DFT results

formula & symmetry & theory & contrast of the reticle's dense line/space pattern [%] & mask-induced best-focus difference between two pitches [nm] \\
\hline
SnNbS2 & P63/mmc & Meep, on r2SCAN+rVV10 & 93.9 & 7.8 \\